r2SCAN+rVV10 predicts that AlAgSe$_{2}$ (P$\bar{4}$m2, #115) has a mean phonon frequency (Ag) of 74 cm-1, a mean phonon frequency (Al) of 304 cm-1 and a mean phonon frequency (Se) of 152 cm-1.
r2SCAN gives Rb2HgO2 (I4/mmm) a mean phonon frequency (Rb) of 84 cm-1, a mean phonon frequency (Hg) of 85 cm-1 and a mean phonon frequency (O) of 328 cm-1.
r2SCAN+rVV10 predicts that beta-AuSe (C2/m) has a mean phonon frequency of 131 cm-1, a Debye temperature of the mean phonon frequency of 252 K, a widest phonon gap of 34 cm-1, a zero point energy of 24.4 meV/atom and an isochoric specific heat at 298 K of 0.173 J/(g K).
r2SCAN predicts that Ag$_{3}$In$_{2}$P$_{3}$O$_{12}$ (C2/c, #15) has a mean phonon frequency (Ag) of 72 cm-1, a mean phonon frequency (In) of 167 cm-1, a mean phonon frequency (P) of 627 cm-1 and a mean phonon frequency (O) of 493 cm-1.
r2SCAN gives Tm$_{2}$BaO$_{4}$ (Pnma, #62) a mean phonon frequency (Ba) of 118 cm-1, a mean phonon frequency (Tm) of 140 cm-1 and a mean phonon frequency (O) of 377 cm-1.
r2SCAN gives TmN (Fm-3m) a mean phonon frequency (Tm) of 141 cm-1 and a mean phonon frequency (N) of 435 cm-1.
r2SCAN+U predicts that MgFeGeO4 (Imma) has a mean phonon frequency (Mg) of 331 cm-1, a mean phonon frequency (Fe) of 223 cm-1, a mean phonon frequency (Ge) of 296 cm-1 and a mean phonon frequency (O) of 467 cm-1.
r2SCAN+U+rVV10 gives Ti$_{3}$SeCl$_{7}$ (P3, #143) a mean phonon frequency (Ti) of 216 cm-1, a mean phonon frequency (Se) of 155 cm-1 and a mean phonon frequency (Cl) of 189 cm-1.
r2SCAN gives AgSnTeO6 (C2/c) a mean phonon frequency (Ag) of 132 cm-1, a mean phonon frequency (Sn) of 201 cm-1, a mean phonon frequency (Te) of 246 cm-1 and a mean phonon frequency (O) of 458 cm-1.
r2SCAN gives β-ZnC$_{2}$O$_{4}$ a mean phonon frequency (Zn) of 155 cm-1, a mean phonon frequency (C) of 982 cm-1 and a mean phonon frequency (O) of 536 cm-1.
r2SCAN gives CaMnSe2 (R-3m) a mean phonon frequency (Ca) of 178 cm-1, a mean phonon frequency (Mn) of 113 cm-1 and a mean phonon frequency (Se) of 128 cm-1.
r2SCAN+rVV10 predicts that K$_{2}$SiP$_{2}$ (Ibam, #72) has a mean phonon frequency (K) of 112 cm-1, a mean phonon frequency (Si) of 345 cm-1 and a mean phonon frequency (P) of 245 cm-1.